We ran r2SCAN+rVV10 on Sc₆Bi₂Sb₃Te in C2/m and found that its unit cell volume (Z = 2) is 616.3 Å³ and its volume per atom is 25.68 Å³.